Calculated properties

[HSE06] Cd1 Na2 Se2 (space group C2/m, monoclinic): net magnetic moment = 0.00 μB per formula unit
[PBEsol] Fe4 Pd1 Pt3 (space group I4/mmm, tetragonal) (remark: another spin order may be lower): magnetic moment = 12.95 μB per formula unit
[r2SCAN+rVV10] Ni2 Te1 (space group P-3m1, trigonal): total spin moment = 0.00 μB per formula unit
[r2SCAN+rVV10] Li1 Rb1 Se1 (space group P4/nmm, tetragonal): net moment = 0.00 μB/formula unit
[r2SCAN] LiNbO3-type LiReO3: total magnetic moment = 0.00 μB/formula unit
[r2SCAN+rVV10] CoGaSb2 (space group Cm): magnetic moment per formula unit = 0.00 μB
[HSE06+D3] S1 Sb2 Se2 (space group R-3m, rhombohedral): total spin moment = 0.00 μB per formula unit
[r2SCAN+rVV10] Br1 Nd1 Ni1 (space group P-3m1, trigonal) (remark: 4f moments left out): magnetic moment per formula unit = 0.00 μB
[r2SCAN] Ca3 Ge1 O9 Si2 (space group P-1, triclinic): magnetic moment = 0.00 μB/formula unit
[SCAN+rVV10] Ce1 Fe1 Ge2 Mn1 (space group I-4m2, tetragonal) (remark: another spin order may be lower): net moment = 5.10 μB per formula unit
[LDA] α-TiBr3 (remark: other calculations of this phase find no net moment): total magnetic moment = 1.00 μB/formula unit
[PBE] Ba1 Ca4 In1 Mg4 (space group P4/m, tetragonal): net magnetic moment = 0.00 μB/formula unit
[BEEF-vdW] SrRhBr6 (space group R-3m) (remark: another spin order may be lower): net magnetic moment per formula unit = 1.00 μB
[r2SCAN] Lu2 Rh1 Sn6 (space group Cmmm, orthorhombic): total magnetic moment = 0.00 μB/formula unit
[r2SCAN] Ti3GeO8 (space group C222): net moment per formula unit = 0.00 μB
[r2SCAN+U] Co1 Cu2 La3 O9 (space group P-3m1, trigonal): magnetic moment = 0.00 μB per formula unit
[B3LYP] Gd1 Pt1 (space group Pnma, orthorhombic): net magnetic moment = 7.09 μB per formula unit
[r2SCAN] K1 O3 Pt1 (space group Pn-3, cubic): net magnetic moment = 1.0 μB/formula unit
[r2SCAN] Rh1 S14 Ti3 V4 (space group P3, trigonal): total spin moment per formula unit = 3.00 μB
[r2SCAN] Ga1 Gd3 O6 (space group R-3, rhombohedral): magnetic moment = 0.00 μB per formula unit
[r2SCAN] Al1 Fe2 Ge1 (space group Fm-3m, cubic): total spin moment per formula unit = 0.00 μB
[r2SCAN] Co2 Fe1 Mn1 (space group P4/mmm, tetragonal): total magnetic moment = 9.06 μB/formula unit
[r2SCAN+U+rVV10] Cl8 Mn1 Pb2 Tl1 (space group P2/m, monoclinic): total magnetic moment per formula unit = 0.00 μB
[r2SCAN] zeta-Ta4C3 (space group R-3m, rhombohedral): total spin moment = 0.00 μB per formula unit